{"formula": "Rh2Te", "sg": "Pnma, #62", "xc": "r2SCAN", "absorptive part ε2 of the interband dielectric function averaged from 800 to 2500 nm": 32}
{"formula": "Ru3Ir5", "sg": "Cmmm", "xc": "r2SCAN", "absorptive part ε2 of the interband dielectric function averaged from 800 to 2500 nm": 49}